{"compound": "GeSi2O6", "space_group": "C2", "method": "PBE", "volume of the unit cell (Z = 2) [Å³]": 245.7}
{"compound": "MgPd2Cu", "space_group": "Fm-3m", "method": "r2SCAN", "volume of the unit cell (Z = 4) [Å³]": 227.4}
{"compound": "Ag6SO6", "space_group": "R-3", "method": "r2SCAN", "volume of the unit cell (hexagonal axes, Z = 3) [Å³]": 514.2, "volume per atom [Å³]": 13.18}
{"compound": "fluorite CaF2", "method": "LDA", "volume of the unit cell [Å³]": 150.4, "number of atoms in the cell": 12}